First-principles data

According to r²SCAN+U, K₂WF₆ [P4₂/mnm, No. 136] has an electron mass (in the ab plane) of 42 m_e.

At the r²SCAN+rVV10 level, PmTmCl3 [C2/m] shows an electron mass (along b) of 0.94 m_e, an electron mass (at 2° from c) of 1.6 m_e and an electron mass (at 2° from the normal to the bc plane) of 22 m_e.

According to r2SCAN meta-GGA, PbHo₂S₄ [Pnma, No. 62] has an electron mass (along b) of 1.1 m_e, an electron mass (along c) of 1.6 m_e and an electron mass (along a) of 2.4 m_e.